DFT results

Sc₃RhGa₂ (space group P4/mmm, no. 123) by r2SCAN → energy above hull (E_hull) 27 meV atom⁻¹, atomization energy per atom 4.65 eV/atom, density of states at the Fermi level 0.45 per eV per atom, bare Sommerfeld coefficient 6.36 mJ/(mol K²), density ρ 5.82 g/cm³
Y₇Pd₂Zn (space group P4/mbm, no. 127) by r2SCAN → energy above hull (E_hull) 6 meV atom⁻¹, atomization energy per atom 4.31 eV/atom, density of states at the Fermi level 1.15 per eV per atom, bare Sommerfeld coefficient 27.0 mJ/(mol K²), density ρ 5.56 g/cm³
La₂Rh₄GeSi₃ (space group P4̄m2, no. 115) by r2SCAN → energy above hull (E_hull) 43 meV atom⁻¹, atomization energy per atom 5.80 eV/atom, density of states at the Fermi level 0.55 per eV per atom, bare Sommerfeld coefficient 13.1 mJ/(mol K²), density ρ 7.90 g/cm³
CaInBi₂ (space group P4/mmm, no. 123) by r2SCAN+rVV10 → energy above hull (E_hull) 64 meV atom⁻¹, atomization energy per atom 2.94 eV/atom, density of states at the Fermi level 0.40 per eV per atom, bare Sommerfeld coefficient 3.72 mJ/(mol K²), density ρ 8.24 g/cm³, formation energy with SOC -0.460 eV/atom
Ba₂In₄Ga₃Sn (space group P4̄m2, no. 115) by r2SCAN → energy above hull (E_hull) 29 meV atom⁻¹, atomization energy per atom 3.01 eV/atom, density of states at the Fermi level 0.23 per eV per atom, bare Sommerfeld coefficient 5.5 mJ/(mol K²), density ρ 6.40 g/cm³, formation energy with SOC -0.473 eV/atom
Mo₂Be₃B₂ (space group C2/m, no. 12) by r2SCAN → energy above hull (E_hull) 8 meV atom⁻¹, atomization energy per atom 5.36 eV/atom, density of states at the Fermi level 0.25 per eV per atom, bare Sommerfeld coefficient 4.20 mJ/(mol K²), density ρ 6.11 g/cm³
Sc₂Fe (space group C2/m, no. 12) by r2SCAN → energy above hull (E_hull) 117 meV atom⁻¹, atomization energy per atom 4.21 eV/atom, density of states at the Fermi level 0.75 per eV per atom, bare Sommerfeld coefficient 5.28 mJ/(mol K²), density ρ 4.00 g/cm³
LiRhGa₅ (space group P4/mmm, no. 123) by r2SCAN → energy above hull (E_hull) 31 meV atom⁻¹, atomization energy per atom 3.39 eV/atom, density of states at the Fermi level 0.34 per eV per atom, bare Sommerfeld coefficient 5.67 mJ/(mol K²), density ρ 6.75 g/cm³
ZrIr₂Zn (space group Fm3̄m, no. 225) by r2SCAN → energy above hull (E_hull) 0.0 meV atom⁻¹, atomization energy per atom 6.09 eV/atom, density of states at the Fermi level 0.08 per eV per atom, bare Sommerfeld coefficient 0.72 mJ/(mol K²), density ρ 14.36 g/cm³, formation energy with SOC -0.713 eV/atom
Co₂ZnGa₂ (space group P4/mbm, no. 127) by r2SCAN → energy above hull (E_hull) 93 meV atom⁻¹, atomization energy per atom 3.39 eV/atom, density of states at the Fermi level 0.25 per eV per atom, bare Sommerfeld coefficient 2.90 mJ/(mol K²), density ρ 8.30 g/cm³
LaMg₄Cu (space group Pmma, no. 51) by r2SCAN → energy above hull (E_hull) 16 meV atom⁻¹, atomization energy per atom 2.57 eV/atom, density of states at the Fermi level 0.56 per eV per atom, bare Sommerfeld coefficient 7.92 mJ/(mol K²), density ρ 3.54 g/cm³
Rh₂AgSn₂ (space group P4/mbm, no. 127) by r2SCAN → energy above hull (E_hull) 67 meV atom⁻¹, atomization energy per atom 4.38 eV/atom, density of states at the Fermi level 0.32 per eV per atom, bare Sommerfeld coefficient 3.80 mJ/(mol K²), density ρ 10.37 g/cm³, formation energy with SOC -0.318 eV/atom
Ca₂IrSi (space group Amm2, no. 38) by r2SCAN → energy above hull (E_hull) 79 meV atom⁻¹, atomization energy per atom 4.63 eV/atom, density of states at the Fermi level 0.44 per eV per atom, bare Sommerfeld coefficient 4.12 mJ/(mol K²), density ρ 5.17 g/cm³, formation energy with SOC -0.626 eV/atom
Sr2CuGe2 (space group C2/m) by r2SCAN → energy above hull (E_hull) 29 meV atom⁻¹, atomization energy per atom 3.60 eV/atom, density of states at the Fermi level 0.50 per eV per atom, bare Sommerfeld coefficient 5.95 mJ/(mol K²), density ρ 5.03 g/cm³
Ni₃Pt₄Ga (space group I4/mmm, no. 139) by r2SCAN → energy above hull (E_hull) 5 meV atom⁻¹, atomization energy per atom 5.23 eV/atom, density of states at the Fermi level 0.73 per eV per atom, bare Sommerfeld coefficient 13.84 mJ/(mol K²), density ρ 15.85 g/cm³, formation energy with SOC -0.279 eV/atom
TaRuRh₂ (space group P4/mmm, no. 123) by r2SCAN → energy above hull (E_hull) 19 meV atom⁻¹, atomization energy per atom 6.79 eV/atom, density of states at the Fermi level 0.75 per eV per atom, bare Sommerfeld coefficient 7.08 mJ/(mol K²), density ρ 14.03 g/cm³, formation energy with SOC -0.503 eV/atom
MnCo₂ZnC (space group P4/mmm, no. 123) by r2SCAN → energy above hull (E_hull) 131 meV atom⁻¹, atomization energy per atom 4.33 eV/atom, density of states at the Fermi level 0.65 per eV per atom, bare Sommerfeld coefficient 7.70 mJ/(mol K²), density ρ 7.52 g/cm³
RbPtPb (space group C2/m, no. 12) by r2SCAN → energy above hull (E_hull) 26 meV atom⁻¹, atomization energy per atom 3.40 eV/atom, density of states at the Fermi level 0.28 per eV per atom, bare Sommerfeld coefficient 2.01 mJ/(mol K²), density ρ 8.37 g/cm³, formation energy with SOC -0.302 eV/atom
NaSeS₂ (space group C2/c, no. 15) by r2SCAN+rVV10 → energy above hull (E_hull) 31 meV atom⁻¹, atomization energy per atom 3.00 eV/atom, density of states at the Fermi level 0.12 per eV per atom, bare Sommerfeld coefficient 1.12 mJ/(mol K²), density ρ 2.85 g/cm³
ReO₂Br₂ (space group I4/mmm, no. 139) by r2SCAN+rVV10 → energy above hull (E_hull) 0.0 meV atom⁻¹, atomization energy per atom 4.46 eV/atom, density of states at the Fermi level 0.43 per eV per atom, bare Sommerfeld coefficient 5.00 mJ/(mol K²), density ρ 5.98 g/cm³, formation energy with SOC -1.116 eV/atom
CaNi₂In₃ (space group Cmcm, no. 63) by r2SCAN → energy above hull (E_hull) 79 meV atom⁻¹, atomization energy per atom 3.39 eV/atom, density of states at the Fermi level 0.45 per eV per atom, bare Sommerfeld coefficient 6.36 mJ/(mol K²), density ρ 7.06 g/cm³
DyFe₂Ge₂ (space group I4/mmm, no. 139) by r2SCAN → energy above hull (E_hull) 0.0 meV atom⁻¹, density of states at the Fermi level 0.32 per eV per atom, bare Sommerfeld coefficient 3.70 mJ/(mol K²), density ρ 8.39 g/cm³, total magnetic moment without the 4f contribution 5.28 μB per formula unit
Ta₈NbMo₂ (space group C2/m, no. 12) by r2SCAN → energy above hull (E_hull) 11 meV atom⁻¹, atomization energy per atom 7.48 eV/atom, density of states at the Fermi level 0.99 per eV per atom, bare Sommerfeld coefficient 25.5 mJ/(mol K²), density ρ 14.91 g/cm³, formation energy with SOC -0.086 eV/atom
TaAgAu₂ (space group R3m, no. 160) by r2SCAN → energy above hull (E_hull) 110 meV atom⁻¹, atomization energy per atom 4.42 eV/atom, density of states at the Fermi level 0.42 per eV per atom, bare Sommerfeld coefficient 4.00 mJ/(mol K²), density ρ 16.14 g/cm³, formation energy with SOC -0.016 eV/atom